formula, space group, functional, result
Ca2ScNi3As4, "P-4m2, no. 115", r²SCAN, imaginary part of the interband dielectric function at 0.5 eV 48; imaginary part of the interband dielectric function at 0.75 eV 19; imaginary part of the interband dielectric function at 1 eV 11; imaginary part of the interband dielectric function at 1.25 eV 10; imaginary part of the interband dielectric function at 1.5 eV 9.6; imaginary part of the interband dielectric function at 2 eV 11
antiperovskite La3AlN, "Pm-3m, no. 221", r2SCAN+rVV10, imaginary part of the interband dielectric function at 3 eV 7.3; imaginary part of the interband dielectric function at 5 eV 8.2
Sc4PS4, I4/m, r²SCAN, imaginary part of the interband dielectric function at 0.5 eV 5.0; imaginary part of the interband dielectric function at 0.75 eV 2.2; imaginary part of the interband dielectric function at 1 eV 1.3; imaginary part of the interband dielectric function at 1.25 eV 1.6; imaginary part of the interband dielectric function at 1.5 eV 3.3; imaginary part of the interband dielectric function at 2 eV 4.7
Nb6MoRh, "Pm-3, no. 200", r²SCAN, imaginary part of the interband dielectric function at 3 eV 20; imaginary part of the interband dielectric function at 5 eV 14